Computed values

Task: estimate the r2SCAN+rVV10 result for In4Ga2Bi3 (P-1).
Answer: states at the Fermi level 0.36 per eV per atom